Computed values

formula  space group  system  functional  remark  result  expt.
BiSb  R3m  -  r2SCAN+rVV10, quasi-harmonic to first order, at constant pressure, with the electrons' part, if any  -  r2SCAN-calculated heat capacity Cp at room temperature 49.6 J/(mol K)  -
SrPdTl2  Cmcm  -  r²SCAN  -  energy above the ground-state hull 0.0 meV atom⁻¹; atomisation energy per atom 3.01 eV/atom; density of states at the Fermi level 0.53 per eV per atom; γ_bare 5.04 mJ/(mol K²); crystal density 9.68 g/cm³; formation energy per atom including spin-orbit coupling -0.522 eV/atom  -
RbMnF4·H2O  C2/c  -  r2SCAN+U  -  constant-volume heat capacity (Cv, 50 K) 45.0 J/(mol K); constant-volume heat capacity (Cv, 100 K) 89.1 J/(mol K); constant-volume heat capacity (Cv, 200 K) 138.6 J/(mol K); constant-volume heat capacity (Cv, 298 K) 162.9 J/(mol K); constant-volume heat capacity (Cv, 600 K) 190.8 J/(mol K); constant-volume heat capacity (Cv, 1000 K) 203.4 J/(mol K)  -
BaZnSi  P63/mmc  -  r²SCAN  -  energy above the ground-state hull 0.0 meV atom⁻¹; atomisation energy per atom 3.19 eV/atom; density of states at the Fermi level 0.22 per eV per atom; γ_bare 1.53 mJ/(mol K²); crystal density 4.75 g/cm³  -
LaRu2SiAs  I4mm  -  PBEsol+DMFT  -  Sommerfeld constant 4.970 mJ/(mol K²)  -
CaPtF6  R-3  -  r²SCAN  -  S_vib(50 K) 26.4 J/(mol K); S_vib(100 K) 68.8 J/(mol K); S_vib(200 K) 146.4 J/(mol K); S_vib(298 K) 207.2 J/(mol K); S_vib(600 K) 332.0 J/(mol K); S_vib(1000 K) 430.4 J/(mol K)  -
Sr9Mg4Sb9  Pbam  -  r2SCAN, harmonic, at constant volume  -  harmonic phonon specific heat Cph at 298 K using the r2SCAN functional 532 J/(mol K)  -
SrNiIrSn2  P4/nmm  -  r²SCAN  -  energy above the ground-state hull 22 meV atom⁻¹; atomisation energy per atom 4.48 eV/atom; density of states at the Fermi level 0.58 per eV per atom; γ_bare 6.85 mJ/(mol K²); crystal density 8.80 g/cm³; formation energy per atom including spin-orbit coupling -0.454 eV/atom  -
ZrZn11Ga  C2/m  -  r²SCAN  -  energy above the ground-state hull 38 meV atom⁻¹; atomisation energy per atom 2.02 eV/atom; density of states at the Fermi level 0.24 per eV per atom; γ_bare 7.3 mJ/(mol K²); crystal density 7.63 g/cm³  -
La8MgZn2  C2/m  -  r²SCAN  -  energy above the ground-state hull 31 meV atom⁻¹; atomisation energy per atom 3.41 eV/atom; density of states at the Fermi level 0.97 per eV per atom; γ_bare 25.2 mJ/(mol K²); crystal density 5.90 g/cm³  -
Ti3Si2  P4/mbm  -  PBEsol+DMFT  -  Sommerfeld constant 11.860 mJ/(mol K²)  -
La2Ir3AuGa4  P-4m2  -  r²SCAN  -  energy above the ground-state hull 56 meV atom⁻¹; atomisation energy per atom 5.16 eV/atom; density of states at the Fermi level 0.69 per eV per atom; γ_bare 16.2 mJ/(mol K²); crystal density 11.46 g/cm³; formation energy per atom including spin-orbit coupling -0.754 eV/atom  -
Pt2Ga3 with Ag on 4 of 8 Pt sites and Al on 2 of 12 Ga sites  -  -  r²SCAN  it fails the test of stability  volume change on formation from the elements -2.57 %; enthalpy of formation -0.332 eV/atom; energy above the convex hull of competing phases 0.10 eV/atom  -
Ba6Bi2NF  Fm-3m  -  r2SCAN+rVV10  -  energy above the ground-state hull 56 meV atom⁻¹; atomisation energy per atom 3.84 eV/atom; density of states at the Fermi level 0.58 per eV per atom; γ_bare 13.6 mJ/(mol K²); crystal density 6.48 g/cm³; formation energy per atom including spin-orbit coupling -1.415 eV/atom  -
Na4FePtO6  C2  -  r2SCAN+U  -  energy above the ground-state hull 16 meV atom⁻¹; density of states at the Fermi level 0.49 per eV per atom; γ_bare 14.0 mJ/(mol K²); crystal density 5.49 g/cm³; formation energy per atom including spin-orbit coupling -1.531 eV/atom  -
Ag2S  P2_12_12_1  -  GGA-PBEsol  -  lowest zone-centre optic mode frequency (negative when imaginary) 36.74 1/cm; average linear thermal expansion coefficient at room temperature 23.20 ppm/K; mode-averaged Grüneisen parameter at room temperature 2.821; heat capacity at constant pressure (300 K) 76.29 J/(mol K); entropy (298.15 K) 128.70 J/(mol K)  Ag2S (P21/c): heat capacity 75.5 J/(mol K) (298.15 K); Ag2S (α): standard entropy 146 J/(mol K) (298 K); Ag2S (α, monoclinic, P21/c): linear thermal expansion coefficient 14 10⁻⁶/K
Tb6Mg23  Fm-3m  -  r2SCAN, harmonic  -  band-edge frequency ratio f_upper/f_lower of the first phononic bandgap calculated with r2SCAN (1 if no gap exists) 1.22; r2SCAN ZPE 31.5 meV atom⁻¹; phonon entropy at 298 K calculated with r2SCAN 980 J/(mol K)  -
Fe2Al3Si  Fd-3m  -  PBEsol+DMFT  -  Sommerfeld constant 10.446 mJ/(mol K²)  -
NbVGe2Sb2  P4mm  -  r²SCAN  -  energy above the ground-state hull 35 meV atom⁻¹; atomisation energy per atom 4.25 eV/atom; density of states at the Fermi level 0.25 per eV per atom; γ_bare 3.54 mJ/(mol K²); crystal density 8.09 g/cm³; formation energy per atom including spin-orbit coupling -0.262 eV/atom  -
SrP3  C2/m  -  r²SCAN  -  S_vib(50 K) 10.8 J/(mol K); S_vib(100 K) 35.2 J/(mol K); S_vib(200 K) 79.2 J/(mol K); S_vib(298 K) 112.4 J/(mol K); S_vib(600 K) 177.2 J/(mol K); S_vib(1000 K) 227.2 J/(mol K)  -
Nb3Sb  Pm-3n  -  r²SCAN  -  S_vib(50 K) 8.0 J/(mol K); S_vib(100 K) 37.2 J/(mol K); S_vib(200 K) 90.0 J/(mol K); S_vib(298 K) 126.4 J/(mol K); S_vib(600 K) 194.0 J/(mol K); S_vib(1000 K) 244.4 J/(mol K)  -
VMo4GeSi2  I4/mcm  (101) surface, 6.5 Å film  PBEsol+DMFT  -  Sommerfeld constant 21.848 mJ/(mol K²)  -
doubly substituted Cu3Al (Cu → Fe at 4 of 18 Cu sites, Al → Zn at 2 of 6 Al sites)  -  -  r²SCAN  it fails the test of stability  volume change on formation from the elements -2.91 %; enthalpy of formation -0.0904 eV/atom; energy above the convex hull of competing phases 0.0622 eV/atom  -
V2MoSeTe5  Cm  -  PBEsol+DMFT  -  Sommerfeld constant 33.975 mJ/(mol K²)  -